## AgAu₅Al₄ [Immm, no. 71]
r2SCAN meta-GGA results
average net Bader charge per Ag atom: 0.21 e
average net Bader charge per Au atom: -1.38 e
average net Bader charge per Al atom: 1.68 e

## SrPt5Ga3 [Cmcm]
r2SCAN meta-GGA results
abs. cross section per particle volume (small sphere in water, 400–700 nm): 19 μm²/μm³
abs. cross section per particle volume (small sphere in water, 700–1350 nm): 5.6 μm²/μm³

## YMnRhSi₂ [I4̄m2, no. 119]
r2SCAN meta-GGA results
unscreened plasma frequency: 2.36 eV
rms Fermi velocity ⟨v_F²⟩^(1/2): 3.16 ×10⁵ m/s
bulk resistivity × electron mean free path: 30.3 ×10⁻¹⁶ Ω m²
minimum unscreened plasma frequency: 2.29 eV
largest intraband plasma frequency: 2.49 eV
resistivity scaling figure of merit ρλ for the best axis: 25.8 ×10⁻¹⁶ Ω m²

## Ti₅Si₃(101̄1) [P6₃/mcm] on ZrSe₃(001) [P2₁/m]
r2SCAN+rVV10 results
shortest nearest-neighbor distance across the interface: 2.41 angstrom
dipole potential step across the interface: -1.16 eV

## Rb₃PbNp₂O₉ [P3̄m1, no. 164]
r2SCAN meta-GGA results
density of states effective mass for electrons: 11 mₑ
effective DOS Nc (T = 300 K): 9.5e+20 per cm³
energy difference from the first conduction band to the next with the same spin: 0.93 eV
mh: 18 mₑ
density of states effective mass of holes: 9.7 mₑ
effective density of states in the valence band at 300 K: 7.6e+20 per cm³

## 6H-BaTcO₃, spin-unpolarized
r2SCAN meta-GGA results
modulus of rigidity (G): 65.3 GPa
E-modulus: 173 GPa

## GaAlO₃ [Pna2₁, no. 33], evaluated at temperature T = 600 K
r2SCAN meta-GGA results
lattice thermal conductivity along the a axis: 3.0 W m-1 K-1
κL along b: 2.5 W m-1 K-1
κL along c: 2.6 W m-1 K-1

## cubic perovskite CsYbCl₃
BLYP+D3(BJ) results
min. optical phonon freq. at Γ (imag. as negative): 48.12 cm-1
birefringence Δn (ne − no): 0.000

## Sc₄Ge₂Sb [I4̄2d, no. 122], As dopant on a Sb site, 1 of 4 replaced
r2SCAN+SOC results
remark: doubtful: it includes the strain energy of another functional's geometry
ΔE_sub: -0.85 eV

## Ruddlesden-Popper Sr₃Mn₂O₇
r2SCAN+U results
n(Mn 3d) per atom summed over filled states: 4.8
occupied Mn 3d band center relative to the valence band maximum: -4.08 eV
n(O 2p) per atom summed over filled states: 5.1
occupied O 2p band center relative to the valence band maximum: -2.14 eV

## NaTlBaO3 [C2/c]
r2SCAN shifted to the HSE06 gap results
zero-frequency electronic refractive index: 2.05
high-frequency dielectric constant ε∞: 4.19
index of refraction n for 589 nm light: 2.15
Δn (long-wavelength limit): 0.112
Δn(589 nm): 0.124
direct absorption onset at α = 1 μm⁻¹: 2.73 eV

## Mn₂GaSe₄ [Fd3̄m, no. 227]
r2SCAN meta-GGA results
unscreened plasma frequency: 1.99 eV
rms Fermi velocity ⟨v_F²⟩^(1/2): 3.28 ×10⁵ m/s
bulk resistivity × electron mean free path: 43.4 ×10⁻¹⁶ Ω m²
spin polarization of the current: 72 %